Calculated properties

| Crystal | Symmetry | Theory | Result |
|---|---|---|---|
| B-Ta2O5 | - | DFT-r2SCAN | volume of the unit cell (28 atoms) 335.2 Å³; volume per atom 11.97 Å³ |
| hexagonal TiNiGe | P-62m, #189 | r²SCAN-L | volume of the unit cell 124.7 Å³; number of atoms in the cell 9 |
| orthorhombic AlW | Cmmm, #65 | MACE-MPA-0 (machine-learned potential) | volume of the unit cell 61.29 Å³; number of atoms in the cell 4; volume per atom 15.32 Å³ |
| B2 TiRu | - | DFT-PBEsol | volume of the unit cell 28.25 Å³; number of atoms in the cell 2; volume per atom 14.12 Å³ |
| cubic ordered Sr0.75Ca0.25O | Pm-3m, #221 | DFT-r2SCAN | volume of the unit cell (8 atoms) 131.2 Å³; volume per atom 16.41 Å³ |
| tetragonal Zr6PtPd | I4/mmm, #139 | EAM (force field) | volume of the unit cell 344.5 Å³; number of formula units Z 2 |
| orthorhombic SrAg2Al5 | Immm, #71 | DFT-r2SCAN | volume of the unit cell (16 atoms) 317.1 Å³; volume per atom 19.82 Å³ |
| Cs2KScF6 | Fm-3m | DFT-r2SCAN | volume of the unit cell (40 atoms) 772.4 Å³; volume per atom 19.31 Å³ |
| hexagonal TaNi7 | P-6m2, #187 | DFT-r2SCAN | volume of the unit cell (8 atoms) 89.89 Å³ |
| tetragonal ordered Mg0.5Hg0.5S | I-42d, #122 | DFT-r2SCAN | volume of the unit cell (16 atoms) 387.7 Å³ |
| cubic Co | Pm-3n, #223 | r²SCAN-L | volume of the unit cell (8 atoms) 87.11 Å³; volume per atom 10.89 Å³ |
| monoclinic VBSeS3 | C2/m, #12 | r²SCAN+rVV10 | volume of the unit cell 442.6 Å³; number of formula units Z 4; volume per atom 18.44 Å³ |
| monoclinic Cu4Hg2PbGeS6Se2 | Cm, #8 | DFT-r2SCAN | volume of the unit cell 699.3 Å³; number of formula units Z 2 |
| monoclinic Y3In5S12 | P21/m, #11 | r²SCAN+rVV10 | volume of the unit cell 890.0 Å³; number of formula units Z 2 |
| monoclinic Ca2SnGeTe4 | Cm, #8 | DFT-r2SCAN | volume of the unit cell 513.6 Å³; number of formula units Z 2 |
| tetragonal NaGd5S8 | I-4, #82 | DFT-PBE | volume of the unit cell 598.1 Å³; number of atoms in the cell 28 |
| orthorhombic Ba2InBi3 | Pnma, #62 | DFT-r2SCAN | volume of the unit cell (24 atoms) 911.3 Å³ |
| HfTi4MoN6 | P4/mmm | PET-OMAD-S (machine-learned potential) | volume of the unit cell (12 atoms) 117.5 Å³ |
| monoclinic InGa3SbAs3 | Pm, #6 | DFT-PBEsol | volume of the unit cell 203.2 Å³; number of formula units Z 1 |
| hexagonal Zr10Al3P3 | P-62m, #189 | SevenNet-0 (machine-learned potential) | volume of the unit cell (Z = 1) 316.1 Å³ |
| trigonal SrBe2BO4F | P31c, #159 | DFT-r2SCAN | volume of the unit cell (18 atoms) 159.1 Å³ |
| tetragonal TaCo2Cu | P4/mmm, #123 | DFT-PBEsol | volume of the unit cell 47.71 Å³; number of formula units Z 1 |
| monoclinic MgHg2ZnTe4 | Cm, #8 | PET-MAD-S 1.6 (machine-learned potential) | volume of the unit cell 533.3 Å³; number of formula units Z 2 |
| Fe5GaGe2 | I4/mmm | DFT-r2SCAN | volume of the unit cell (16 atoms) 205.8 Å³ |
| orthorhombic Ag3InCu2Sn2 | Amm2, #38 | DFT-PBEsol | volume of the unit cell 288.2 Å³; number of formula units Z 2 |
| Ti6CuGa | P4/mmm | DFT-r2SCAN | volume of the unit cell 127.1 Å³; number of formula units Z 1 |
| monoclinic Cd3BeS2Te2 | Pm, #6 | DFT-HSE06 | volume of the unit cell 215.1 Å³; number of formula units Z 1 |
| tetragonal Co4Cr4Ge7 | I4/mmm, #139 | DFT-PBE | volume of the unit cell 814.2 Å³; number of formula units Z 4 |
| CaSn4Se5 | R-3m | DFT-PBEsol | volume of the unit cell (hexagonal axes, Z = 3) 793.4 Å³ |
| monoclinic Hf5P5O2 | C2/m, #12 | DFT-PBE | volume of the unit cell (24 atoms) 401.1 Å³ |
| rhombohedral In2Al3P4Sb | R3m, #160 | DFT (LDA) | volume of the unit cell (hexagonal axes) 707.7 Å³; number of formula units Z 3 |
| Cs2PtTe2S | P21/m | r²SCAN+rVV10 | volume of the unit cell (12 atoms) 424.6 Å³; volume per atom 35.38 Å³ |